Computed values

crystal	symmetry	case	functional	defect formation enthalpy with the Fermi energy at midgap [eV]
rhombohedral TlDySe2	R-3m	Tl interstitial (Tl_i), in the growth limit that most favours this defect	r2SCAN+rVV10 with HSE06 band edges	2.14